Within DD-r²SCANH, C16H48Ge4Tl2P2 [P-1, No. 2] is found to have a calculated Eg of 5.82 eV.